MgSe0.756S0.244 [#216], random substitutional alloy by HSE06 hybrid DFT => calculated Eg (with SOC) 3.68 eV, calculated Eg bowing factor 0.61 eV
La5Ru2Au [#140] by r2SCAN meta-GGA => calculated Eg (with SOC) 0.00 eV
CaBiFe2O6 [#107] by r2SCAN+U => calculated Eg (with SOC) 0.00 eV
ScPt5P [P4/mmm] by r2SCAN meta-GGA => calculated Eg (with SOC) 0.00 eV
SnVSe2 [#187] by r2SCAN meta-GGA => calculated Eg (with SOC) 0.00 eV
Nb2Pd5Pt5 [#12] by r2SCAN meta-GGA => calculated Eg (with SOC) 0.00 eV
SrCo2SbN [Cmcm] by r2SCAN meta-GGA => calculated Eg (with SOC) 0.00 eV
Ta2Rh3Pt3 [#47] by r2SCAN meta-GGA => calculated Eg (with SOC) 0.00 eV
V6IrPd [Pm-3] by r2SCAN meta-GGA => calculated Eg (with SOC) 0.00 eV
AuSiTe [#62] by HSE06 hybrid DFT => calculated Eg (with SOC) 0.00 eV
ZnTe [#63] by r2SCAN+rVV10 => calculated Eg (with SOC) 0.00 eV; vs measured: ZnTe (phase not stated): band gap 2.26 eV (300 K, direct; zincblende and wurtzite not distinguished)
Sc4Ni2Sn5 [#10] by r2SCAN meta-GGA => calculated Eg (with SOC) 0.00 eV